Simulation summary

Within DFT-r2SCAN, the (210) face of NaCl-type tin monosulfide (outermost layer half a layer of SnS, subsurface SnS) is found to have an outer atoms move out from slab middle (Sn) of 0.02 Å and an outer atoms move out from slab middle (S) of -0.12 Å.

Within DFT-r2SCAN, the (100) face of MnSn₂ (manganese distannide) [I4/mcm] (outermost layer Sn, subsurface Mn) is found to have an outer atoms move out from slab middle (Sn) of -0.08 Å.

The (130) face of Sc₄SiS₂ [Cmcm] (outermost layer ScSi, subsurface 2 Sc) was studied in DFT-r2SCAN, where its outer atoms move out from slab middle (Si) equals 0.06 Å and its outer atoms move out from slab middle (Sc) equals -0.28 Å.

Within DFT-r2SCAN, the (101̄0) face of K₂TiF₆ (potassium hexafluorotitanate) [P3̄m1] (outermost layer K, subsurface F) is found to have an outer atoms move out from slab middle (K) of -0.24 Å.

The (001) face of T-yttrium tantalate [I4₁/a] (outermost layer 2 O, subsurface YTa) was studied in DFT-r2SCAN, where its outer atoms move out from slab middle (O) equals -0.08 Å.

The (111) surface of MnSc2S4 [Fd-3m] (ending in half a plane of Sc over Mn and 3 S) was studied in DFT-r2SCAN, where its outer atoms move out from slab middle (Sc) equals -0.43 Å.

Within DFT-r2SCAN, the (210) face of MgO (magnesium oxide) (outermost layer MgO, subsurface MgO) is found to have an outer atoms move out from slab middle (Mg) of -0.07 Å and an outer atoms move out from slab middle (O) of 0.01 Å.

Within r²SCAN+rVV10, the (110) face of PaCl₅ (protactinium pentachloride) [C2/c] (outermost layer Cl, subsurface Cl and Cl) is found to have an outer atoms move out from slab middle (Cl) of 0.02 Å.

Within r²SCAN+rVV10, the (100) face of In₄(P₂S₆)₃ [P2₁/c] (outermost layer 9 S, subsurface 3 P) is found to have an outer atoms move out from slab middle (S) of 0.01 Å.

Within DFT-r2SCAN, the (10-11) surface of Ca3Cu2Zn2As4 [P-3m1] (ending in Ca (out of CaAs) over Cu, As (out of CaAs) and As) is found to have an outer atoms move out from slab middle (Ca) of -0.38 Å.

The (116) face of strontium cadmium germanide Sr₃Cd₈Ge₄ [I4/mmm] (outermost layer CdGe₂, subsurface Sr₃Cd₆) was studied in DFT-r2SCAN, where its outer atoms move out from slab middle (Cd) equals -0.23 Å.

Within r²SCAN+rVV10, the (010) face of UTe₄Br₅ [P1̄] (outermost layer Br, subsurface Br, Br and Br) is found to have an outer atoms move out from slab middle (Br) of 0.12 Å.

The (107) face of Ge₅Te₄Se [I4/mmm] (outermost layer half a layer of Ge, subsurface Te and Ge) was studied in r²SCAN+rVV10, where its outer atoms move out from slab middle (Ge) equals -0.40 Å.

Within DFT-r2SCAN, the (101̄0) face of lanthanum iron gallium sulfide La₃FeGaS₇ [P6₃] (outermost layer half a layer of Fe, subsurface 2 S) is found to have an outer atoms move out from slab middle (Fe) of -0.70 Å.

Within DFT-r2SCAN, the (103) surface of BaAg2In5 [Immm] (ending in Ag over 2 In) is found to have an outer atoms move out from slab middle (Ag) of -0.33 Å.

The (011̄2) face of zirconium titanium nitride Zr₃TiN₄ [R3̄m] (outermost layer half a layer of N, subsurface half a layer of Zr, half a layer of N and ZrTi) was studied in DFT-r2SCAN, where its outer atoms move out from slab middle (N) equals -0.41 Å.